First-principles data

Q: What does r2SCAN give for C1 Fe2 P2 Y2 (space group C2/m)?
A: The plasma frequency is 2.17 eV, the rms Fermi velocity is 2.39 ×10⁵ m/s, the resistivity times mean free path is 27.8 ×10⁻¹⁶ Ω m², the lowest plasma frequency is 1.81 eV, the highest plasma frequency is 2.66 eV and the resistivity times mean free path along best axis is 20.8 ×10⁻¹⁶ Ω m².

Task: estimate the r2SCAN result for Cu8 Ga3 (space group C2/m).
Answer: plasma frequency 8.07 eV, rms Fermi velocity 10.8 ×10⁵ m/s, resistivity times mean free path 8.47 ×10⁻¹⁶ Ω m², lowest plasma frequency 7.53 eV, highest plasma frequency 8.52 eV and resistivity times mean free path along best axis 7.76 ×10⁻¹⁶ Ω m²

Q: What does r2SCAN give for Ag2 Ge1 Mg1 (space group P4/mmm)?
A: The plasma frequency is 7.47 eV, the rms Fermi velocity is 11.5 ×10⁵ m/s, the resistivity times mean free path is 10.4 ×10⁻¹⁶ Ω m², the lowest plasma frequency is 7.35 eV, the highest plasma frequency is 7.72 eV and the resistivity times mean free path along best axis is 9.98 ×10⁻¹⁶ Ω m².

Q: What does r²SCAN+rVV10 give for Y8GaGe3Se4 (space group R-3m)?
A: The plasma frequency is 2.02 eV, the rms Fermi velocity is 2.81 ×10⁵ m/s, the resistivity times mean free path is 37.6 ×10⁻¹⁶ Ω m², the lowest plasma frequency is 1.48 eV, the highest plasma frequency is 2.25 eV and the resistivity times mean free path along best axis is 30.2 ×10⁻¹⁶ Ω m².

Q: What does r2SCAN give for Ru1 Sc1 Sn1 (space group I4/mmm)?
A: The plasma frequency is 3.20 eV, the rms Fermi velocity is 5.53 ×10⁵ m/s, the resistivity times mean free path is 29.4 ×10⁻¹⁶ Ω m², the lowest plasma frequency is 1.58 eV, the highest plasma frequency is 3.75 eV and the resistivity times mean free path along best axis is 21.6 ×10⁻¹⁶ Ω m².

Task: estimate the r2SCAN result for ScZrPd14 (space group P4/mmm).
Answer: plasma frequency 3.65 eV, rms Fermi velocity 3.01 ×10⁵ m/s, resistivity times mean free path 13.9 ×10⁻¹⁶ Ω m², lowest plasma frequency 3.37 eV, highest plasma frequency 3.78 eV and resistivity times mean free path along best axis 13.4 ×10⁻¹⁶ Ω m²

Task: estimate the r2SCAN result for BaSrBiMgO6 (space group F-43m).
Answer: plasma frequency 1.52 eV, rms Fermi velocity 1.46 ×10⁵ m/s, resistivity times mean free path 35.9 ×10⁻¹⁶ Ω m² and spin polarisation of current -100 %

Task: estimate the r2SCAN result for Cu1 Ni4 Si1 (space group C2/m).
Answer: plasma frequency 5.00 eV, rms Fermi velocity 4.12 ×10⁵ m/s, resistivity times mean free path 8.47 ×10⁻¹⁶ Ω m², lowest plasma frequency 4.66 eV, highest plasma frequency 5.30 eV and resistivity times mean free path along best axis 7.32 ×10⁻¹⁶ Ω m²

Q: What does r2SCAN give for Mg2 O13 Sn9 (space group C2/m)?
A: The plasma frequency is 3.18 eV, the rms Fermi velocity is 11.4 ×10⁵ m/s, the resistivity times mean free path is 55.7 ×10⁻¹⁶ Ω m², the lowest plasma frequency is 0.07 eV, the highest plasma frequency is 5.50 eV and the resistivity times mean free path along best axis is 18.6 ×10⁻¹⁶ Ω m².

Q: What does r2SCAN give for La2Pd4AuSi3 (space group P-4m2)?
A: The plasma frequency is 4.38 eV, the rms Fermi velocity is 5.07 ×10⁵ m/s, the resistivity times mean free path is 14.0 ×10⁻¹⁶ Ω m², the lowest plasma frequency is 3.18 eV, the highest plasma frequency is 4.87 eV and the resistivity times mean free path along best axis is 11.5 ×10⁻¹⁶ Ω m².

Q: What does r²SCAN+rVV10 give for Ba5 La3 Se8 (space group R-3m)?
A: The plasma frequency is 3.45 eV, the rms Fermi velocity is 6.46 ×10⁵ m/s, the resistivity times mean free path is 27.4 ×10⁻¹⁶ Ω m², the lowest plasma frequency is 3.45 eV, the highest plasma frequency is 3.46 eV and the resistivity times mean free path along best axis is 27.2 ×10⁻¹⁶ Ω m².

Task: estimate the r²SCAN+rVV10 result for K2 Mn1 Se6 U2 (space group C2/m).
Answer: plasma frequency 0.54 eV, rms Fermi velocity 1.21 ×10⁵ m/s, resistivity times mean free path 222 ×10⁻¹⁶ Ω m², lowest plasma frequency 0.04 eV, highest plasma frequency 0.86 eV and resistivity times mean free path along best axis 88.7 ×10⁻¹⁶ Ω m²

Task: estimate the r2SCAN result for Cu4 Ga2 Sc1 Ti1 (space group P4/mmm).
Answer: plasma frequency 4.24 eV, rms Fermi velocity 6.24 ×10⁵ m/s, resistivity times mean free path 17.5 ×10⁻¹⁶ Ω m², lowest plasma frequency 4.17 eV, highest plasma frequency 4.37 eV and resistivity times mean free path along best axis 17.3 ×10⁻¹⁶ Ω m²

Q: What does r2SCAN give for Ca1 O6 Ra2 Re1 (space group Fm-3m)?
A: The plasma frequency is 1.29 eV, the rms Fermi velocity is 1.69 ×10⁵ m/s, the resistivity times mean free path is 57.6 ×10⁻¹⁶ Ω m² and the spin polarisation of current is 100 %.

Task: estimate the r2SCAN result for MgRu2O6 (space group P321).
Answer: plasma frequency 0.56 eV, rms Fermi velocity 1.37 ×10⁵ m/s, resistivity times mean free path 239 ×10⁻¹⁶ Ω m², lowest plasma frequency 0.48 eV, highest plasma frequency 0.69 eV and resistivity times mean free path along best axis 150 ×10⁻¹⁶ Ω m²

Task: estimate the r2SCAN result for Au1 La1 Sc1 (space group P4/nmm).
Answer: plasma frequency 3.59 eV, rms Fermi velocity 3.88 ×10⁵ m/s, resistivity times mean free path 15.6 ×10⁻¹⁶ Ω m², lowest plasma frequency 3.11 eV, highest plasma frequency 4.41 eV and resistivity times mean free path along best axis 11.5 ×10⁻¹⁶ Ω m²